DFT results

| crystal | space group | theory | remark | result |
|---|---|---|---|---|
| TeF6 | Pnma | r²SCAN+rVV10 | - | cell volume (28 atoms) 384.7 Å³ |
| CdFe2Y3 | P4/mmm, No. 123 | DFT (r2SCAN) | doubtful: it relaxed to a cell whose proportions differ from the given one's by over 8% | cell volume 137.4 Å³; number of atoms in the cell 6; volume per atom 22.90 Å³ |
| AlIn2AgF6 | Fm-3m, No. 225 | hybrid DFT (HSE06) | - | cell volume 630.9 Å³; number of formula units Z 4 |
| Ba5Ag2Bi | I4/mcm | DFT (r2SCAN) | - | cell volume (32 atoms) 1321 Å³ |
| GeSi5 | Imm2, No. 44 | DFT (r2SCAN) | - | cell volume (Z = 2) 246.0 Å³ |
| Mo3NbAs4 | Pm, No. 6 | PET-MAD-S 1.6 (machine-learned potential) | - | cell volume (Z = 1) 134.0 Å³; volume per atom 16.75 Å³ |
| Ru3Ag2Mn7 | P3m1 | DFT-PBEsol | - | cell volume (Z = 1) 147.2 Å³ |
| CaF2 | Pnnm, No. 58 | DFT (r2SCAN) | - | cell volume (6 atoms) 94.99 Å³; volume per atom 15.83 Å³ |
| HgAgSbS3 | Cc, No. 9 | DFT (r2SCAN) | - | cell volume (Z = 4) 579.0 Å³ |
| CrTi3N4 | R-3m, No. 166 | DFT (r2SCAN) | - | cell volume (hexagonal axes, Z = 3) 224.0 Å³ |
| ordered Ga0.5Al0.5P | P2/m, No. 10 | DFT (r2SCAN) | - | cell volume 166.3 Å³; number of atoms in the cell 8; volume per atom 20.79 Å³ |
| Re2Y | Fd-3m, No. 227 | DFT (r2SCAN) | - | cell volume (Z = 8) 446.9 Å³; volume per atom 18.62 Å³ |